Simulation summary

DFT-PBEsol gives Ca3STe2 (P-3m1) a volume of the conventional unit cell of 167.9 Å³ and a number of formula units Z of 1.

DFT-r2SCAN gives SnNb2 (I4/mmm) a volume of the conventional unit cell (6 atoms) of 114.8 Å³ and a volume per atom of 19.14 Å³.

SCAN gives CrZrN (P4/nmm) a unit cell volume (6 atoms) of 72.45 Å³.

r²SCAN+U gives FeMn2O4 (C2/m) a unit-cell volume (Z = 4) of 308.0 Å³ and a volume per atom of 11.00 Å³.

SevenNet-0+D3(BJ) (machine-learned potential) predicts that zinc-blende CdSe (F-43m) has a unit cell volume (8 atoms) of 230.3 Å³.

DFT-r2SCAN predicts that AlBeOs2 (Fm-3m) has a unit cell volume (Z = 4) of 197.0 Å³ and a volume per atom of 12.31 Å³.

SevenNet-0 (machine-learned potential) predicts that CoCu2Ti4 (R-3m) has a cell volume (hexagonal axes) of 315.5 Å³, a number of formula units Z of 3 and a volume per atom of 15.02 Å³.

r²SCAN+rVV10 predicts that Sn2HfS6 (P-31m) has a volume of the unit cell (9 atoms) of 208.0 Å³.

PET-OMat-S (machine-learned potential) predicts that Al8Fe4Hf (I4/mmm) has a unit-cell volume (26 atoms) of 364.6 Å³ and a volume per atom of 14.02 Å³.

DFT (LDA) gives Ni5GeS2 (I4/mmm) a conventional cell volume (Z = 2) of 202.5 Å³.

DFT-r2SCAN predicts that B1 rubidium fluoride has a cell volume V of 179.0 Å³ and a number of formula units Z of 4.

DFT-PBEsol predicts that Pt2Cl5F3 (Cm) has a cell volume (Z = 2) of 380.2 Å³.

DFT (LDA) gives wurtzite CdO (P63mc) a unit-cell volume of 61.67 Å³ and a number of formula units Z of 2.

MACE-MPA-0 (machine-learned potential) gives silver bromide (AgBr) (F-43m) a unit cell volume (8 atoms) of 253.6 Å³.

DFT-PBEsol predicts that K5As4 (C2/m) has a unit cell volume of 567.0 Å³, a number of formula units Z of 2 and a volume per atom of 31.50 Å³.

PBE+D3(BJ) predicts that VAsF (P3m1) has a cell volume (Z = 3) of 127.1 Å³.